Computed values

Crystal & Space group & Case & Functional & Remark & Result \\
\hline
Hf2Mo & Cmcm, No. 63 & - & DFT (PBEsol) & - & softest optical mode frequency at q = 0 (negative if unstable) 71.13 cm⁻¹ \\
ordered MgS0.2Se0.8 & Immm, No. 71 & pressurized to 4 GPa & r2SCAN meta-GGA & - & softest optical mode frequency at q = 0 (negative if unstable) 101.8 cm⁻¹; lattice thermal conductivity at 300 K, averaged over x, y and z 9.851 W m⁻¹ K⁻¹; mean κ_lat of the monoisotopic crystal at T = 300 K 10.10 W m⁻¹ K⁻¹ \\
La2PtAu & Amm2, No. 38 & - & PET-MAD-S 1.6 (machine-learned potential) & - & softest optical mode frequency at q = 0 (negative if unstable) 58.09 cm⁻¹ \\
TaW5 & Cmmm, No. 65 & ε_[001] = -1.2%, uniaxial & SevenNet-l3i5 (machine-learned potential) & - & softest optical mode frequency at q = 0 (negative if unstable) 110.3 cm⁻¹ \\
BaLa2HfO6 & R3, No. 146 & keeping the SrLa2HfO6 lattice & DFT (PBEsol) & - & softest optical mode frequency at q = 0 (negative if unstable) 97.77 cm⁻¹; mean clamped-ion dielectric constant 4.542; long-wavelength refractive index n∞ averaged over polarisation directions 2.131; optical birefringence (extraordinary minus ordinary) -0.063 \\
K3Sc3Se2STe3 & Cm & -0.8% uniaxial strain along [100] & r2SCAN meta-GGA & - & softest optical mode frequency at q = 0 (negative if unstable) 86.05 cm⁻¹; mean clamped-ion dielectric constant 6.621; long-wavelength refractive index n∞ averaged over polarisation directions 2.573 \\
YFeB2O6 & R-3, No. 148 & - & DFT (PBEsol) & not the ground state & softest optical mode frequency at q = 0 (negative if unstable) 131.7 cm⁻¹ \\
EuFeCoP2 & I-4m2, No. 119 & - & DFT (PBEsol) & - & softest optical mode frequency at q = 0 (negative if unstable) 121.7 cm⁻¹ \\
zinc-blende BeTe & - & [110]–[001] shear strain: +3.38% & DFT (PBEsol) & - & softest optical mode frequency at q = 0 (negative if unstable) 461.9 cm⁻¹; lattice thermal conductivity at 300 K, averaged over x, y and z 81.71 W m⁻¹ K⁻¹; mean κ_lat of the monoisotopic crystal at T = 300 K 162.3 W m⁻¹ K⁻¹ \\
UWN4 & P4/mmm, No. 123 & (001) plane strained biaxially by +0.5% & r2SCAN meta-GGA & - & softest optical mode frequency at q = 0 (negative if unstable) -459.4 cm⁻¹ \\
Li9Mg2GeO3 & P-3m1, No. 164 & - & MACE-MPA-0 (machine-learned potential) & - & softest optical mode frequency at q = 0 (negative if unstable) 39.73 cm⁻¹ \\
TiTa2SiC4 & P3m1, No. 156 & - & DFT (PBEsol) & - & softest optical mode frequency at q = 0 (negative if unstable) 61.49 cm⁻¹ \\
MgZr2Sn & I4/mmm, No. 139 & - & MACE-MPA-0 (machine-learned potential) & - & softest optical mode frequency at q = 0 (negative if unstable) 106.1 cm⁻¹ \\
ordered Mg0.8Zn0.2O & I4/mmm, No. 139 & - & DFT (PBEsol) & - & softest optical mode frequency at q = 0 (negative if unstable) 130.6 cm⁻¹; mean clamped-ion dielectric constant 3.560; lattice thermal conductivity at 300 K, averaged over x, y and z 20.08 W m⁻¹ K⁻¹; 300 K lattice thermal conductivity (LTC) transverse to the c axis 22.42 W m⁻¹ K⁻¹; mean κ_lat of the monoisotopic crystal at T = 300 K 20.95 W m⁻¹ K⁻¹; long-wavelength refractive index n∞ averaged over polarisation directions 1.887 \\
In6PSb5 & C222 & at 2 GPa & DFT (PBEsol) & - & softest optical mode frequency at q = 0 (negative if unstable) 31.91 cm⁻¹ \\
Sc2HfCu & P4/mmm, No. 123 & - & DFT (PBEsol) & - & softest optical mode frequency at q = 0 (negative if unstable) 105.4 cm⁻¹ \\